1. manganese vanadium oxide MnVO3 (space group Cc): r2SCAN+U magnetic moment per atom 0.0 μB per atom
2. Mg2Zn4S5Te (space group P3): DFT-r2SCAN heat of formation -1.1 eV/atom
3. terbium iron germanide TbFeGe2 (space group P2_1/m): DFT-r2SCAN (remark: 4f moments left out) slope of ln(magnetic moment) vs. ln(volume) 1.86, bulk modulus −V(∂P/∂V) 93.8 GPa
4. CdInPS (space group R3m), substitutional fluorine impurity at the sulfur site (F_S), in the growth limit that most favours this defect: r2SCAN+rVV10 with HSE06 band edges defect formation energy ΔHD,q (q = +1, EF = EV) -0.01 eV, defect formation energy ΔHD,q (q = -1, EF = EV) 2.73 eV